First-principles data

Q: What does r2SCAN with HSE06 band edges give for CaAg/AlAs(001) (remark: this method failed its lab check)?
A: The Schottky barrier Φn is 0.56 eV and the Schottky barrier Φp is 1.43 eV.

Q: What does r2SCAN+rVV10 give for C8H3B2Br4MnO3 (No. 2)?
A: The calculated band-gap energy is 2.98 eV.

Q: What does optB88-vdW give for BaCa3O12 (C2)?
A: The orientationally averaged effective hole mass (harmonic average) is 2.601 m0.

Q: What does r2SCAN+rVV10 give for PbTiO3 (lead(II) titanate) (No. 148) (300 K)?
A: The size of cubic forces relative to harmonic forces in per cent for classical thermal motion is 16, the four-phonon share of heat-carrying phonon scattering in per cent is 7 and the 100 × κC/(κP + κC) is 7.

Q: What does MACE-MPA-0 (machine-learned potential) give for SrCaLa2CoTe2O12 (R3) (remark: without LO-TO splitting)?
A: The highest optical phonon frequency at Γ is 667 cm-1.

Task: estimate the r2SCAN+rVV10 shifted to the HSE06 gap result for C10H16ClN2S4Sb (No. 2).
Answer: absorption threshold for vertical transitions at α = 1 μm⁻¹ 3.65 eV, calculated absorption onset energy minus bandgap 0.07 eV, absorption threshold for vertical transitions at α = 10 μm⁻¹ 3.82 eV, absorption coefficient at 589 nm from direct transitions 0.00 per μm and ideal solar conversion efficiency of a 0.5 micron thick PV cell without phonon-assisted absorption 0.7 %

Task: estimate the r²SCAN result for InSn3 (No. 139).
Answer: calculated band-gap energy (incl. SOC) 0.00 eV

Task: estimate the r2SCAN + spin-orbit coupling result for n-type carriers in Si2ON2 (disilicon dinitride oxide) (No. 36).
Answer: thermopower at 600 K for a doping level of 1e+18 cm⁻³ -485 uV/K, thermopower at 600 K for a doping level of 1e+19 cm⁻³ -289 uV/K and thermopower at 600 K for a doping level of 1e+20 cm⁻³ -118 uV/K